Calculated properties

Formula; Symmetry; Method; Result
Er1 O6 Ru1 Sr2; P21/c, monoclinic; DFT (r2SCAN); "RMS atomic displacement (Ru, a axis, 298 K) 0.052 Å; square root of the b-axis mean-square displacement of Ru at 298 K 0.052 Å; u_rms,∥c(Ru, 298 K) 0.053 Å; RMS atomic displacement (O, a axis, 298 K) 0.087 Å; square root of the b-axis mean-square displacement of O at 298 K 0.090 Å; u_rms,∥c(O, 298 K) 0.088 Å"
Al1 Cr1 Ni1 O4; P4122, tetragonal; r²SCAN+U; "u_rms,∥c(Ni, 298 K) 0.060 Å; square root of the mean-square displacement (MSD) of Ni along an axis normal to c at 298 K 0.060 Å; u_rms,∥c(Al, 298 K) 0.057 Å; square root of the mean-square displacement (MSD) of Al along an axis normal to c at 298 K 0.057 Å; u_rms,∥c(Cr, 298 K) 0.053 Å; square root of the mean-square displacement (MSD) of Cr along an axis normal to c at 298 K 0.053 Å"
Co1 O6 Ru1 Sr3; C2/c, monoclinic; r²SCAN+U; "RMS atomic displacement (Sr, a axis, 298 K) 0.076 Å; square root of the b-axis mean-square displacement of Sr at 298 K 0.075 Å; u_rms,∥c(Sr, 298 K) 0.076 Å; RMS atomic displacement (Co, a axis, 298 K) 0.070 Å; square root of the b-axis mean-square displacement of Co at 298 K 0.084 Å; u_rms,∥c(Co, 298 K) 0.101 Å"
Cu1 S7 Si1 Tb3; P63, hexagonal; DFT (r2SCAN); "u_rms,∥c(Tb, 298 K) 0.089 Å; square root of the mean-square displacement (MSD) of Tb along an axis normal to c at 298 K 0.082 Å; u_rms,∥c(Cu, 298 K) 0.129 Å; square root of the mean-square displacement (MSD) of Cu along an axis normal to c at 298 K 0.087 Å; u_rms,∥c(Si, 298 K) 0.072 Å; square root of the mean-square displacement (MSD) of Si along an axis normal to c at 298 K 0.081 Å"
Cs2HfGe3O9; P63/m; DFT (r2SCAN); "u_rms,∥c(O, 298 K) 0.129 Å; square root of the mean-square displacement (MSD) of O along an axis normal to c at 298 K 0.112 Å"
CH3KO4S; P21/c, monoclinic; r²SCAN+rVV10; "RMS atomic displacement (C, a axis, 298 K) 0.163 Å; square root of the b-axis mean-square displacement of C at 298 K 0.196 Å; u_rms,∥c(C, 298 K) 0.181 Å; RMS atomic displacement (O, a axis, 298 K) 0.167 Å; square root of the b-axis mean-square displacement of O at 298 K 0.145 Å; u_rms,∥c(O, 298 K) 0.160 Å"
Ca1 Zn11; I41/amd, tetragonal; DFT (r2SCAN); "u_rms,∥c(Ca, 298 K) 0.094 Å; square root of the mean-square displacement (MSD) of Ca along an axis normal to c at 298 K 0.098 Å; u_rms,∥c(Zn, 298 K) 0.096 Å; square root of the mean-square displacement (MSD) of Zn along an axis normal to c at 298 K 0.101 Å"
Bi1 Ge1 O6 Sb1; P312, trigonal; DFT (r2SCAN); "u_rms,∥c(Bi, 298 K) 0.075 Å; square root of the mean-square displacement (MSD) of Bi along an axis normal to c at 298 K 0.079 Å; u_rms,∥c(Ge, 298 K) 0.072 Å; square root of the mean-square displacement (MSD) of Ge along an axis normal to c at 298 K 0.058 Å; u_rms,∥c(Sb, 298 K) 0.067 Å; square root of the mean-square displacement (MSD) of Sb along an axis normal to c at 298 K 0.055 Å"
Ba1 C1 F1; C2/m, monoclinic; DFT (r2SCAN); "RMS atomic displacement (Ba, a axis, 298 K) 0.100 Å; square root of the b-axis mean-square displacement of Ba at 298 K 0.105 Å; u_rms,∥c(Ba, 298 K) 0.116 Å; RMS atomic displacement (C, a axis, 298 K) 0.135 Å; square root of the b-axis mean-square displacement of C at 298 K 0.147 Å; u_rms,∥c(C, 298 K) 0.127 Å"
Eu2 Ga3 Ir1; P63/mmc, hexagonal; DFT (r2SCAN); "u_rms,∥c(Eu, 298 K) 0.087 Å; square root of the mean-square displacement (MSD) of Eu along an axis normal to c at 298 K 0.091 Å; u_rms,∥c(Ir, 298 K) 0.063 Å; square root of the mean-square displacement (MSD) of Ir along an axis normal to c at 298 K 0.084 Å; u_rms,∥c(Ga, 298 K) 0.079 Å; square root of the mean-square displacement (MSD) of Ga along an axis normal to c at 298 K 0.091 Å"
Cr1 Nb1 S1 Se4; P21/m, monoclinic; r²SCAN+rVV10; "RMS atomic displacement (Cr, a axis, 298 K) 0.092 Å; square root of the b-axis mean-square displacement of Cr at 298 K 0.087 Å; u_rms,∥c(Cr, 298 K) 0.081 Å; RMS atomic displacement (Nb, a axis, 298 K) 0.080 Å; square root of the b-axis mean-square displacement of Nb at 298 K 0.070 Å; u_rms,∥c(Nb, 298 K) 0.080 Å"
Ba1 Ge1 N2; Cmce, orthorhombic; DFT (r2SCAN); "RMS atomic displacement (N, a axis, 298 K) 0.099 Å; square root of the b-axis mean-square displacement of N at 298 K 0.096 Å; u_rms,∥c(N, 298 K) 0.097 Å"